At the r²SCAN + spin-orbit coupling level, electrons in the conduction band of zinc-blende ZnS [F-43m] shows a Seebeck coefficient at 600 K (doping 1e+18 per cm³) of -377 μV/K, a Seebeck coefficient at 600 K (doping 1e+19 per cm³) of -190 μV/K and a Seebeck coefficient at 600 K (doping 1e+20 per cm³) of -60 μV/K.

At the SevenNet-l3i5 (machine-learned potential) level, Zn<sub>6</sub>NbZrY<sub>4</sub> [C2/m] shows a volume of 20.8 Å³/atom.

At the r²SCAN+rVV10 level, Zr<sub>0.86</sub>Bi<sub>0.09</sub>Ti<sub>0.05</sub>O<sub>1.955</sub> glass (remark: a learned potential made the glass) shows a mean Born charge (Bi) of 4.44 e, a mean Born charge (O) of -2.60 e, a mean Born charge (Ti) of 4.60 e and a mean Born charge (Zr) of 5.22 e.

At the DFT-r2SCAN level, Co2Ir [Immm] shows a states at Fermi level with spin-orbit coupling of 0.81 per eV per atom and a cohesive energy with spin-orbit coupling of 5.16 eV/atom.

According to r²SCAN+rVV10, In<sub>2</sub>TlKI<sub>4</sub> [P2/m] has a volume of 41.9 Å³/atom.

According to PBEsol+U+D3(BJ), LiSr2CuO4 [P4/mmm] (on the lattice of LiSr2AgO4) (remark: doubtful: the gap is so narrow that the bands may be crossed or inverted) has a computed band gap of 0.11 eV.

At the rVV10 level, a neutral vacancy on the W sublattice (V<sub>W</sub>) (site 3 of 4) in ordered WS<sub>0.5</sub>Se<sub>1.5</sub> [Pmm2] (24-atom supercell) (remark: doubtful: the moment doesn't fit the electron count, so bands are partly filled on this k-mesh) shows a net spin moment of the cell of 0.612 μB and a largest spin moment on one atom of 0.065 μB.

At the DFT-r2SCAN level, the (10$\bar{1}$) surface plane of Ca$_{2}$ScTaO$_{6}$ (calcium scandium tantalum oxide) [P2$_{1}$/c] shows a surface ionization energy of 6.15 eV.

At the DFT-r2SCAN level, the (100) surface of AgS2 [Pa-3] (slab: large) shows an adsorption energy of O by r2SCAN of 1.42 eV, an adsorption energy of OH by r2SCAN of 0.96 eV and an adsorption energy of O less that of OH by r2SCAN of 0.45 eV.

According to DFT-r2SCAN, Cu<sub>2</sub>ScGe<sub>2</sub> [P4/nmm] has a formation energy of -0.36 eV/atom.

At the rVV10 level, ordered ZrS$_{0.5}$Se$_{0.5}$Te [P3m1] shows a volume of 28.0 Å³/atom.

At the PBEsol+DMFT level, Co replacing Pd (Co<sub>Pd</sub>) (next to 2 Au and 10 Pd) in AuPd<sub>7</sub> [Fm-3m] (x_Co = 14.3%) shows a largest lasting moment of a d shell in the paramagnet of 1.940 μB and a largest instantaneous moment of a d shell of 2.015 μB.

According to DFT-r2SCAN, PrNi$_{2}$Sb$_{2}$ (praseodymium nickel antimonide) [P4/nmm] (remark: 4f levels left out) has a computed band gap with spin-orbit coupling of 0.00 eV.

According to rev-vdW-DF2, Ag<sub>2</sub>ZnC<sub>2</sub>O<sub>6</sub> [P-3] has a computed smallest direct gap of 2.312 eV.

At the DFT-HSE06 level, Hg<sub>2</sub>Cd<sub>2</sub>MgSe<sub>5</sub> [I-4m2] (-2.4% strain applied along the [110] axis) (remark: without LO-TO splitting) shows a highest zone-center phonon of 299 cm-1.

At the r²SCAN with HSE06 band edges level, Si replacing Ga (Si<sub>Ga</sub>) in Ga<sub>2</sub>Sr<sub>3</sub>P<sub>4</sub> [C2/c] shows an emission width at 300 K (hole capture at charge 0) of 0.26 eV.

According to DFT-r2SCAN, ordered AlAs<sub>0.5</sub>P<sub>0.5</sub> [I-42d] (remark: signs depend on the cell's orientation) has a piezoelectric stress coefficient (e14) of 0.03 C/m² and a piezoelectric stress coefficient (e36) of 0.03 C/m².

At the DFT-r2SCAN level, IrCaSi<sub>2</sub> [Cmcm] shows a states at the Fermi level of 0.33 per eV per atom.

At the r²SCAN+rVV10 level, a randomly substituted solid solution of Sn<sub>0.762</sub>Pt<sub>0.238</sub>Se<sub>2</sub> [P-3m1] shows a mixing energy of -14.4 meV/atom, an interaction parameter of -0.238 eV per shared site, a density of 6.44 g/cm³ and a volume above Vegard's law of 1.2 %.

According to DFT-r2SCAN, the Nb<sub>4</sub>N<sub>5</sub>/SiGe(001) interface has an interface energy of 1.66 J/m².

According to rev-vdW-DF2, ZnZr4In5 [P4/mmm] has a density of states within about 0.2 eV of the Fermi level of 0.627 states/eV per atom.

According to DFT-HSE06, C<sub>23</sub>H<sub>38</sub>N<sub>2</sub>O [C2] has a computed band gap of 5.66 eV.

According to DFT-r2SCAN, Ga<sub>2</sub>Pd<sub>5</sub>LaCa [P4/mmm] has a wavelength (dip in reflectance) of 660 nm and a reflectance (dip in reflectance) of 48 %.

At the r²SCAN+rVV10 level, I-42d CuAlS2(110) on P21/m PbTi3O7(100) shows a work of separation of 1.01 J/m², a shortest distance across of 1.73 Å and an interface dipole of 1.30 eV.